| Formula | Space group | Case | Theory | Remark | Result |
|---|---|---|---|---|---|
| aluminum nitride | - | Al-site B paired with N-site C | PBE0 | - | metastable ε(+/2+) − E_v 1.53 eV; metastable ε(0/+) − E_v 1.48 eV |
| cubic Y2O3 | Ia-3 | vacancy of O next to interstitial H | HSE06 hybrid DFT | the atom fills the vacancy | metastable ε(+/2+) − E_v 1.10 eV; metastable E_c − ε(+/2+) 4.56 eV; metastable ε(0/+) − E_v 4.93 eV; metastable E_c − ε(0/+) 0.72 eV; metastable ε(-/0) − E_v 4.82 eV; metastable E_c − ε(-/0) 0.84 eV |